MnGa2 in P6/mmm, #191 / WC / net moment per formula unit 0.00 μB
TlPr2MnTe5 in P2/c, #13 / r2SCAN meta-GGA (remark: 4f moments left out) / net moment 0.00 μB/formula unit
Mo2ReGeSi5 in I4mm, #107 / r2SCAN meta-GGA / net moment per formula unit 0.00 μB
Nb2VS4Te2 in P3m1, #156 / optPBE-vdW (remark: another spin order may be lower) / net moment 1.24 μB per formula unit